First-principles data

Ag2CrF6 (P321, trigonal) was studied in r²SCAN, where its unit cell volume (Z = 3) equals 386.1 Å³ and its volume per atom equals 14.30 Å³. InGa2Sn (P4/nmm, tetragonal) was studied in GGA-PBEsol, where its conventional cell volume equals 178.6 Å³ and its number of formula units Z equals 2. SnTiO4 (Cmmm, orthorhombic) was studied in SevenNet-l3i5 (machine-learned potential), where its unit-cell volume (Z = 2) equals 140.1 Å³. Within PET-OMAD-S (machine-learned potential), ordered AlAs0.25Sb0.75 (Amm2, orthorhombic) is found to have a cell volume V of 440.0 Å³ and a number of atoms in the cell of 16. Within PET-OMat-S (machine-learned potential), NiFe (I4_1/amd, tetragonal) is found to have a conventional cell volume of 90.11 Å³, a number of formula units Z of 4 and a volume per atom of 11.26 Å³. Sc4Ni6SiGe (P-3m1) was studied in PET-OMat-S (machine-learned potential), where its unit cell volume equals 168.7 Å³ and its number of formula units Z equals 1. Cu3Au-type Ni3Pt was studied in r²SCAN, where its unit cell volume (4 atoms) equals 47.56 Å³ and its volume per atom equals 11.89 Å³. CdHgMgZnSe4 (Aem2, orthorhombic) was studied in PET-MAD-S 1.6 (machine-learned potential), where its cell volume equals 856.5 Å³ and its number of formula units Z equals 4.